Calculated properties

Ni4Cu (space group R-3m), double counting: fixed, bands: pbesol, kelvin: 600 | PBEsol+DMFT at 600 K with a fixed double counting, paramagnetic | paramagnet's gap by DMFT: 0.0 eV | mass enhancement by DMFT: 1.98 | electronic heat capacity coefficient γ by DMFT, per formula unit: 77.4 mJ/(mol K²) | paramagnet's largest lasting local moment along one axis by DMFT: 0.31 μB | largest instantaneous local moment along one axis by DMFT: 1.04 μB
Y2Co2Pd (space group I4/mmm, #139), double counting: fixed, bands: r2scan, kelvin: 600 | r2SCAN+DMFT at 600 K with a fixed double counting, paramagnetic | paramagnet's gap by DMFT: 0.0 eV | paramagnet's largest lasting local moment along one axis by DMFT: 0.68 μB | largest instantaneous local moment along one axis by DMFT: 1.50 μB